First-principles data

Nb-Ir compound NbIr3 (Pm-3m, cubic) by PBEsol → unit cell volume (Z = 1) 58.43 Å³
InGaBr4 (Pnna) by r2SCAN+rVV10 → unit cell volume 783.8 Å³, number of formula units Z 4
CaMgAu2Ga (I-4m2) by r2SCAN → unit cell volume 211.0 Å³, number of atoms in the cell 10
MgPb2TeO6 (Fm-3m) by PBEsol → unit cell volume 506.8 Å³, number of atoms in the cell 40, volume per atom 12.67 Å³
Ga5AlN6 (gallium aluminum nitride) (P3m1, trigonal) by PET-OMat-S (machine-learned potential) → unit cell volume 138.8 Å³, number of atoms in the cell 12
LiBeAs (lithium beryllium arsenide) (P4/nmm, tetragonal) by r2SCAN → unit cell volume 86.70 Å³, number of atoms in the cell 6
Ca2ZnH6 (calcium zinc hydride) (Fm-3m, cubic) by LDA → unit cell volume 330.8 Å³, number of atoms in the cell 36, volume per atom 9.190 Å³
CsCaCo2Cl8 (cesium calcium cobalt chloride) (P-1, triclinic) by r2SCAN+U+rVV10 → unit cell volume (Z = 1) 326.2 Å³, volume per atom 27.18 Å³
Ni5CrP6O24 (R3, rhombohedral) by r2SCAN+U → unit cell volume (hexagonal axes) 1258 Å³, number of formula units Z 3
NaFe3O6 (R3) by r2SCAN → unit cell volume (hexagonal axes) 300.3 Å³, number of formula units Z 3
Zn6S5Se (P3m1) by LDA → unit cell volume (12 atoms) 230.5 Å³, volume per atom 19.21 Å³
Cu-In compound Cu3In (P63/mmc, hexagonal) by r2SCAN → unit cell volume 110.7 Å³, number of formula units Z 2